Calculated properties

| formula | functional | migration barrier for interstitial H in all three directions, by HSE06 [eV] |
|---|---|---|
| clinopyroxene CaMnSi₂O₆ | a search for hops corrected in HSE06 (with a learned potential, which alone relaxed some or all structures) | 0.93 |